Computed values

r2SCAN predicts that ordered Ta$_{0.5}$Nb$_{0.5}$MnFe (Imm2) (1/1 superlattice) has an average nearest-neighbor distance around Ta (CN = 16) of 2.818 Å.